| compound | space group | theory | result |
|---|---|---|---|
| Al3PtTa2 | R-3m | rVV10 | unit cell volume (hexagonal axes, Z = 3) 286.7 Å³ |
| La7Ca16Sb8AsO48 | P1 | r²SCANh | unit cell volume (Z = 1) 1098 Å³ |
| CaSrCs2Cl6 | Fm-3m | HSE06 hybrid DFT | unit cell volume 1381 Å³; number of formula units Z 4; volume per atom 34.53 Å³ |
| Cs4CrSe2S2 | C2 | HSE06 hybrid DFT | unit cell volume (18 atoms) 712.9 Å³ |
| CdIBr | P4/nmm | DFT (PBE) | unit cell volume 198.7 Å³; number of formula units Z 2 |
| HgCdSSe | Pmm2 | Stillinger-Weber (force field) | unit cell volume (4 atoms) 105.6 Å³; volume per atom 26.41 Å³ |
| Zr3Pt3Ge2Si | P-62m | HSE06 hybrid DFT | unit cell volume (Z = 1) 150.9 Å³ |
| Al3FeTa2 | P63/mmc | r2SCAN meta-GGA | unit cell volume 177.7 Å³; number of formula units Z 2 |
| Bi2SSe2 | C2/m | r²SCAN+D3(BJ) | unit cell volume 280.0 Å³; number of atoms in the cell 10 |
| MnCuTlF6 | C2/c | r2SCAN meta-GGA | unit cell volume 548.6 Å³; number of atoms in the cell 36; volume per atom 15.24 Å³ |
| MnAg2SiS4 | I-4 | r2SCAN meta-GGA | unit cell volume (16 atoms) 342.1 Å³ |
| TeI | Cm | optB86b-vdW | unit cell volume (Z = 4) 294.6 Å³ |
| Nb7Pt | P4/mmm | SG4 | unit cell volume 137.0 Å³; number of atoms in the cell 8; volume per atom 17.13 Å³ |
| VPt | P4/nmm | OFR2 | unit cell volume (Z = 2) 57.10 Å³ |
| Mn2BaAs2 | I4/mmm | vdW-DF-cx | unit cell volume 212.5 Å³; number of atoms in the cell 10; volume per atom 21.25 Å³ |
| Zr2SrPbO6 | Cmmm | SevenNet-0+D3(BJ) (machine-learned potential) | unit cell volume 285.5 Å³; number of atoms in the cell 20 |